Calculated properties

KB2F7 (P212121, No. 19) | r2SCAN | cell volume: 542.8 Å³ | number of atoms in the cell: 40
Ba3GaS4Cl (Pnma, No. 62) | r2SCAN | unit cell volume: 1007 Å³ | number of formula units Z: 4 | volume per atom: 27.97 Å³
MgCd2HgTe4 (P3m1) | PET-MAD-S 1.6+D3(BJ) (machine-learned potential) | unit cell volume (8 atoms): 274.4 Å³
alpha-NaVO3 | r2SCAN+U | volume of the conventional unit cell: 554.0 Å³ | number of atoms in the cell: 40
KNbO3 (Amm2) | PBEsol | cell volume V: 128.4 Å³ | number of formula units Z: 2 | volume per atom: 12.84 Å³
RbNaZnO2 (I4mm, No. 107) | N12 | cell volume V: 197.8 Å³ | number of formula units Z: 2
GdScS3 (Pnma, No. 62) | LDA | conventional cell volume: 402.0 Å³ | number of formula units Z: 4 | volume per atom: 20.10 Å³
YScCO (P63mc, No. 186) | MS-B86bl | volume of the conventional unit cell (8 atoms): 125.6 Å³
Zr4GeSi (I422, No. 97) | r2SCAN+rVV10 | unit-cell volume: 234.8 Å³ | number of formula units Z: 2 | volume per atom: 19.57 Å³
GaSe (Pnnm) | r2SCANh | conventional cell volume (Z = 4): 209.5 Å³
BaSrPb2O6 (P4/mmm, No. 123) | PBE | volume of the unit cell: 161.8 Å³ | number of formula units Z: 1 | volume per atom: 16.18 Å³
BiScO4 (P4/m, No. 83) | HSE06 | conventional cell volume: 384.7 Å³ | number of atoms in the cell: 24
RbKPbS2 (C2/m) | r2SCAN+rVV10 | cell volume (20 atoms): 752.4 Å³
MnP-type PdSi | PBEsol | unit cell volume: 116.7 Å³ | number of formula units Z: 4 | volume per atom: 14.59 Å³
Ag2ZnSi2 (C2/m, No. 12) | HISS | unit-cell volume (10 atoms): 180.3 Å³ | volume per atom: 18.03 Å³
FeCo4 (R-3m, No. 166) | HSE06 | volume of the conventional unit cell (hexagonal axes): 178.9 Å³ | number of formula units Z: 3 | volume per atom: 11.93 Å³
HoNi2Ge2 (I4/mmm, No. 139) | r2SCAN | conventional cell volume (10 atoms): 157.1 Å³
CeAl2Si2 (P-3m1, No. 164) | r2SCAN | cell volume: 106.2 Å³ | number of formula units Z: 1
YRuSb (F-43m, No. 216) | r2SCAN | volume of the conventional unit cell: 275.8 Å³ | number of atoms in the cell: 12 | volume per atom: 22.98 Å³
RuAl5 (P-62m, No. 189) | r2SCAN | volume of the unit cell: 87.71 Å³ | number of atoms in the cell: 6
La2CrVO6 (P4/mmm, No. 123) | PBE | cell volume V: 119.4 Å³ | number of atoms in the cell: 10
Hf5Al3C (P63/mcm, No. 193) | r2SCAN | unit cell volume: 324.4 Å³ | number of atoms in the cell: 18
SiF4 (C2/c, No. 15) | r2SCAN+D3(BJ) | unit cell volume: 271.4 Å³ | number of atoms in the cell: 20
PtMo2S3Se3 (P3m1) | r2SCAN+rVV10 | unit cell volume (9 atoms): 178.0 Å³